Simulation summary

MgNiO3 in C2/m was studied in r²SCAN+rVV10, where its ρ equals 4.38 g/cm3, its ΔE vs. competing phases equals 45 meV atom⁻¹ and its cohesive energy equals 4.80 eV atom⁻¹.